Computed values

Al4Ta2C5 (R-3m) by r2SCAN → CIELAB lightness L* 63, colour parameter a* 0.00, b* -9, chroma C* 9
TmIn3 (111) [Pm-3m]/InGaN2 (010) [Pmc2_1] [wurtzite (10-10)] interface by r2SCAN+rVV10 with HSE06 band edges (remark: this method failed a lab check: a barrier's change between two metals on one substrate; 4f levels left out) → ΦBn 0.01 eV, ΦBp 1.59 eV
Pd2AsTe (P-6m2) by r2SCAN → average atomic basin volume of palladium from Bader analysis 17.3 Å^3, average atomic basin volume of arsenic from Bader analysis 19.7 Å^3, average atomic basin volume of tellurium from Bader analysis 24.4 Å^3
GaY3C3 (Pmma) by r2SCAN → Re(ε) at 633 nm 3.3, absorptive part ε2 of the complex permittivity for 633 nm light 10